Simulation summary

formula  symmetry  functional  remark  result
Y2RuSi2  C2/m  r²SCAN  -  magnetic moment per formula unit 0.27 μB
Ni2RhP  I-42m  r²SCAN  -  net magnetic moment 0.00 μB per formula unit
Co$_7$Pd  Imm2  r²SCAN  another spin order may be lower  net moment per formula unit 13.02 μB
Ca$_5$VP$_4$  P1  r²SCAN  -  net magnetic moment per f.u. 0.00 μ_B
Tl$_3$PbNi$_4$O$_{14}$  Pmma  r²SCAN  the magnetic order is undecided  magnetic moment 1.00 μB per formula unit
Hf$_2$TiN$_4$  C2/m  r²SCAN  -  total spin moment per formula unit 0.00 μB
Sc$_6$AlFeO$_2$  Fm-3m  PBEsol+SOC  another spin order may be lower  net magnetic moment 2.18 μB/formula unit
HfNb2VO8  P2/m  GGA-PBEsol  another spin order may be lower  total spin moment 2.60 μB per formula unit
Ti$_2$Rh$_5$Al  Pbam  r²SCAN  -  total magnetic moment 0.00 μB per formula unit
MnGa  P2$_1$3  LDA  another spin order may be lower  magnetic moment 2.44 μB per formula unit
Tl$_3$Cu$_2$F$_7$  I4/mmm  r²SCAN  -  total spin moment 0.00 μB per formula unit
Sr2Si3  Cmcm  r²SCAN  -  net magnetic moment per f.u. 0.00 μ_B
Mn$_2$RuPtAs$_2$  Pmn2$_1$  r²SCAN  another spin order may be lower  total magnetic moment per formula unit 6.95 μB
Ba$_2$NiSb$_2$  Ibam  r2SCAN+rVV10  -  net magnetic moment 0.2 μB per formula unit
Ca$_2$WO$_5$  P2$_1$/c  r²SCAN  -  magnetic moment 0.00 μB per formula unit
MgHg$_2$Se$_2$S  Cmc2$_1$  HSE  -  total magnetic moment per formula unit 0.00 μB
RaMnCl5  Cc  r2SCAN+U+rVV10  -  total spin moment 0.00 μB/formula unit
RuIrCo2  C2/m  LDA  another spin order may be lower  net magnetic moment 2.50 μB/formula unit
Y$_6$Cr$_2$PtAu$_9$  R-3  GGA-PBE  another spin order may be lower  net magnetic moment 7.7 μB/formula unit
MnNi$_5$  Cmmm  r²SCAN  -  total spin moment per formula unit 7.02 μB
K$_3$ScAs$_2$  Ibam  r2SCAN+rVV10  -  magnetic moment per formula unit 0.00 μB
BeMn3Se4  Cm  TASK  -  total spin moment per formula unit 0.00 μB
KPbIO6  P312  r²SCAN  -  total magnetic moment per formula unit 0.00 μB
AuSc18Ga5O36  P-1  HSE  -  net magnetic moment 0.00 μB/formula unit